NbPSe [Immm, No. 71] by r2SCAN meta-GGA -> resistivity ρa at T = 300 K 50 μΩ cm, 300 K resistivity in the b direction 44 μΩ cm, resistivity parallel to c at 300 K 89 μΩ cm